1. VNi5 (F-43m, cubic): PBEsol+DMFT largest local d moment surviving at long times in the paramagnet 0.251 Bohr magnetons, largest instantaneous d-shell moment m_inst 2.015 Bohr magnetons, ratio of the quasiparticle effective mass to the band mass 1.641
2. Ti4CoCu (P4/mmm, tetragonal), -0.5% isotropic strain within the (110) plane: PBEsol+DMFT largest local d moment surviving at long times in the paramagnet 0.298 Bohr magnetons, largest instantaneous d-shell moment m_inst 1.675 Bohr magnetons, ratio of the quasiparticle effective mass to the band mass 1.323
3. MgPt2Co (C2/m, monoclinic): PBEsol+DMFT largest local d moment surviving at long times in the paramagnet 1.665 Bohr magnetons, largest instantaneous d-shell moment m_inst 1.919 Bohr magnetons, ratio of the quasiparticle effective mass to the band mass 5.095
4. MnIr5 (Cmmm, orthorhombic): PBEsol+DMFT largest local d moment surviving at long times in the paramagnet 1.693 Bohr magnetons, largest instantaneous d-shell moment m_inst 2.605 Bohr magnetons, ratio of the quasiparticle effective mass to the band mass 1.976